Calculated properties

Within DFT-PBEsol, CoIrPd6Zn8 (space group I4/mmm) is found to have a unit cell volume (32 atoms) of 428.7 Å³. BRhTa (space group #63) was studied in DFT (r2SCAN), where its unit cell volume equals 146.3 Å³ and its number of formula units Z equals 4. Within SevenNet-0 (machine-learned potential), Cu3CdNiSe4 (space group P-43m) is found to have a unit cell volume of 193.2 Å³ and a number of atoms in the cell of 9. MgS3Se2Zn4 (space group #44) was studied in PET-OMat-S (machine-learned potential), where its unit cell volume equals 442.3 Å³ and its number of atoms in the cell equals 20. Within Stillinger-Weber (force field), CdHgS2 (space group #156) is found to have a unit cell volume of 99.94 Å³ and a number of formula units Z of 1. Within DFT (r2SCAN), C3W2Y2 (space group #12) is found to have a unit cell volume (Z = 2) of 206.8 Å³. CsEuMgTe3 (space group #63) was studied in r2SCAN+rVV10, where its unit cell volume equals 925.0 Å³, its number of formula units Z equals 4 and its volume per atom equals 38.54 Å³. AlHfTi6 (space group #187) was studied in hybrid DFT (HSE06), where its unit cell volume equals 141.4 Å³ and its number of formula units Z equals 1. AgAl3Sc4 (space group #139) was studied in HISS, where its unit cell volume equals 313.6 Å³ and its number of atoms in the cell equals 16. CCoMgRu2 (space group #123) was studied in DFT (LDA), where its unit cell volume (Z = 1) equals 58.88 Å³. C2TaW (space group #160) was studied in DFT (r2SCAN), where its unit cell volume (hexagonal axes) equals 257.0 Å³ and its number of formula units Z equals 6. IrRu2Zr3 (space group #123) was studied in hybrid DFT (HSE06), where its unit cell volume (Z = 1) equals 103.9 Å³. GeIn (space group #221) was studied in DFT-PBE, where its unit cell volume equals 46.41 Å³ and its number of formula units Z equals 1. CoNiIr (space group P3m1) was studied in DFT-PBEsol, where its unit cell volume equals 35.92 Å³, its number of formula units Z equals 1 and its volume per atom equals 11.97 Å³. BeCo2Fe (space group #225) was studied in DFT (r2SCAN), where its unit cell volume (Z = 4) equals 160.8 Å³ and its volume per atom equals 10.05 Å³. CSi7Sn2 (space group #160) was studied in DFT (r2SCAN), where its unit cell volume (hexagonal axes) equals 618.3 Å³, its number of atoms in the cell equals 30 and its volume per atom equals 20.61 Å³. CdMgSe2 (space group #115) was studied in DFT (r2SCAN), where its unit cell volume equals 110.1 Å³ and its number of formula units Z equals 1. Within PET-MAD-S 1.6 (machine-learned potential), LuB4 (space group P4/mbm) is found to have a unit cell volume (20 atoms) of 194.9 Å³ and a volume per atom of 9.746 Å³. Within PET-OMAD-S+D3(BJ) (machine-learned potential), KScSeTe (space group #160) is found to have a unit cell volume (hexagonal axes, 12 atoms) of 319.7 Å³. AsIn2Sb (space group #1) was studied in PBE+D4, where its unit cell volume equals 383.4 Å³ and its number of formula units Z equals 3. AgLaOSe (space group #129) was studied in DFT-PBEsol, where its unit cell volume (8 atoms) equals 153.2 Å³. AlGeSiTi2 (space group #44) was studied in hybrid DFT (HSE06), where its unit cell volume equals 153.0 Å³ and its number of formula units Z equals 2. Hg4MgTe5 (space group #119) was studied in r2SCAN+rVV10, where its unit cell volume equals 689.8 Å³ and its number of formula units Z equals 2. Al8CoNi3Ru4 (space group #139) was studied in DFT-PBEsol, where its unit cell volume equals 397.4 Å³ and its number of atoms in the cell equals 32. Within DFT (r2SCAN), BeGeO4Pb (space group #8) is found to have a unit cell volume of 189.4 Å³ and a number of formula units Z of 2. Within PET-OMAD-S (machine-learned potential), C3HfTi5 (space group #157) is found to have a unit cell volume (9 atoms) of 121.9 Å³. Sc4Al3InO12 (space group P-1) was studied in DFT (r2SCAN), where its unit cell volume equals 199.4 Å³ and its number of formula units Z equals 1. Within r2SCAN+SOC, B2Ir3Y (space group #191) is found to have a unit cell volume (6 atoms) of 80.18 Å³ and a volume per atom of 13.36 Å³. Within r2SCAN+U, O6Ti2W (space group #10) is found to have a unit cell volume (18 atoms) of 195.1 Å³ and a volume per atom of 10.84 Å³. Ta3Ti2CN4 (space group P-6m2) was studied in SCAN, where its unit cell volume equals 105.2 Å³, its number of atoms in the cell equals 10 and its volume per atom equals 10.52 Å³. Within SevenNet-l3i5 (machine-learned potential), FeIrNi (space group #107) (remark: doubtful: it relaxed to a cell whose proportions differ from the given one's by over 8%) is found to have a unit cell volume of 72.55 Å³ and a number of atoms in the cell of 6. Al2Ru (space group #139) was studied in DFT-PBE, where its unit cell volume equals 84.32 Å³, its number of formula units Z equals 2 and its volume per atom equals 14.05 Å³.